Simulation summary

CoBiSbO6 (P42nm) (at 600 K) was studied in r2SCAN+U, where its κ_lat (a axis) equals 6.3 W/(m·K), its phonon thermal conductivity along b equals 6.3 W/(m·K) and its phonon thermal conductivity parallel to c equals 6.6 W/(m·K).

Within r2SCAN meta-GGA, BaAlSiH (P3m1) (at 600 K) is found to have a phononic part of the thermal conductivity of 5.2 W/(m·K), a κ_L (isotopically pure) of 5.3 W/(m·K), a lattice thermal conductivity at a grain size of 100 nm of 3.4 W/(m·K), a lattice thermal diffusivity (D_lat) of 3.0 mm²/s, a C_V of 1.73 MJ/(m³ K) and a heat-capacity-weighted anharmonic linewidth (% of frequency) of 2.9.

Within r2SCAN meta-GGA, Ba2Cu2ZrS5 (C2/m) (at 300 K) is found to have a κ_lat (a axis) of 1.7 W/(m·K), a phonon thermal conductivity along b of 3.0 W/(m·K) and a phonon thermal conductivity parallel to c of 1.6 W/(m·K).

Within r2SCAN meta-GGA, Cu5LaBa2S6 (C2/m) (at 300 K) is found to have a phononic part of the thermal conductivity of 1.1 W/(m·K), a κ_L (isotopically pure) of 1.1 W/(m·K), a lattice thermal conductivity at a grain size of 100 nm of 0.91 W/(m·K), a lattice thermal diffusivity (D_lat) of 0.61 mm²/s, a C_V of 1.87 MJ/(m³ K) and a heat-capacity-weighted anharmonic linewidth (% of frequency) of 6.1.

Within r2SCAN+rVV10, Mg2Ba3Sb4 (C2/m) (at 300 K) (remark: metallic, and in good metals electrons carry most of the heat; the lattice part leaves out scattering by electrons, so may be too high) is found to have a κ_lat (a axis) of 1.9 W/(m·K), a phonon thermal conductivity along b of 2.4 W/(m·K) and a phonon thermal conductivity parallel to c of 1.9 W/(m·K).

SnAuLa (F-43m) (at 300 K) was studied in r2SCAN meta-GGA, where its phononic part of the thermal conductivity equals 2.4 W/(m·K), its κ_L (isotopically pure) equals 2.4 W/(m·K), its lattice thermal conductivity at a grain size of 100 nm equals 1.4 W/(m·K), its lattice thermal diffusivity (D_lat) equals 1.7 mm²/s, its C_V equals 1.44 MJ/(m³ K) and its heat-capacity-weighted anharmonic linewidth (% of frequency) equals 2.4.

Within r2SCAN meta-GGA, FeMnTaGe (F-43m) (at 300 K) is found to have a phononic part of the thermal conductivity of 21 W/(m·K), a κ_L (isotopically pure) of 23 W/(m·K), a lattice thermal conductivity at a grain size of 100 nm of 13 W/(m·K), a lattice thermal diffusivity (D_lat) of 7.0 mm²/s, a C_V of 2.97 MJ/(m³ K) and a heat-capacity-weighted anharmonic linewidth (% of frequency) of 0.36.

Within r2SCAN meta-GGA, Pt4BaAs6 (C2/c) (at 300 K) is found to have a κ_lat (a axis) of 9.1 W/(m·K), a phonon thermal conductivity along b of 9.8 W/(m·K) and a phonon thermal conductivity parallel to c of 8.3 W/(m·K).

Within r2SCAN+rVV10, Hf2TeS6 (C2/m) (at 300 K) is found to have a phononic part of the thermal conductivity of 4.1 W/(m·K), a κ_L (isotopically pure) of 4.1 W/(m·K), a lattice thermal conductivity at a grain size of 100 nm of 2.6 W/(m·K), a lattice thermal diffusivity (D_lat) of 2.5 mm²/s, a C_V of 1.60 MJ/(m³ K) and a heat-capacity-weighted anharmonic linewidth (% of frequency) of 5.5.

Within r2SCAN meta-GGA, Li14P2O3N6 (P-3) (at 600 K) is found to have a phononic part of the thermal conductivity of 3.9 W/(m·K), a κ_L (isotopically pure) of 4.0 W/(m·K), a lattice thermal conductivity at a grain size of 100 nm of 3.6 W/(m·K), a lattice thermal diffusivity (D_lat) of 0.94 mm²/s, a C_V of 4.19 MJ/(m³ K) and a heat-capacity-weighted anharmonic linewidth (% of frequency) of 5.1.

Within r2SCAN meta-GGA, YBO2Te (Cmc21) (at 300 K) is found to have a phonon thermal conductivity along b of 2.0 W/(m·K).

MgP2O6 (C2/c) (at 600 K) was studied in r2SCAN meta-GGA, where its phononic part of the thermal conductivity equals 1.5 W/(m·K), its κ_L (isotopically pure) equals 1.5 W/(m·K), its lattice thermal conductivity at a grain size of 100 nm equals 1.4 W/(m·K), its lattice thermal diffusivity (D_lat) equals 0.51 mm²/s, its C_V equals 2.97 MJ/(m³ K) and its heat-capacity-weighted anharmonic linewidth (% of frequency) equals 5.9.

PtFe2Ba3O9 (P63mc) (at 300 K) was studied in r2SCAN+U, where its κ_lat (a axis) equals 2.4 W/(m·K), its phonon thermal conductivity along b equals 2.4 W/(m·K) and its phonon thermal conductivity parallel to c equals 2.5 W/(m·K).

Within r2SCAN meta-GGA, IrBiAc2O8 (P-1) (at 300 K) is found to have a phononic part of the thermal conductivity of 6.3 W/(m·K), a κ_L (isotopically pure) of 6.3 W/(m·K), a lattice thermal conductivity at a grain size of 100 nm of 3.9 W/(m·K), a lattice thermal diffusivity (D_lat) of 3.1 mm²/s, a C_V of 2.04 MJ/(m³ K) and a heat-capacity-weighted anharmonic linewidth (% of frequency) of 1.5.

Within r2SCAN meta-GGA, CaZr(AsO4)2 (I-4m2) (at 300 K) is found to have a κ_lat (a axis) of 7.7 W/(m·K), a phonon thermal conductivity along b of 7.7 W/(m·K) and a phonon thermal conductivity parallel to c of 12 W/(m·K).

Within r2SCAN+rVV10, GdCsS2 (R-3m) (at 300 K) is found to have a phononic part of the thermal conductivity of 3.8 W/(m·K), a κ_L (isotopically pure) of 3.9 W/(m·K), a lattice thermal conductivity at a grain size of 100 nm of 2.7 W/(m·K), a lattice thermal diffusivity (D_lat) of 2.8 mm²/s, a C_V of 1.34 MJ/(m³ K) and a heat-capacity-weighted anharmonic linewidth (% of frequency) of 1.6.